Formula & Space group & Theory & Result \\
\hline
BaNiF6 & R-3m & r²SCAN+U & cell volume (hexagonal axes, Z = 3) 323.0 Å³; volume per atom 13.46 Å³ \\
brunogeierite (Fe$_2$GeO$_4$) & - & r²SCAN0 & unit cell volume 587.4 Å³; number of atoms in the cell 56 \\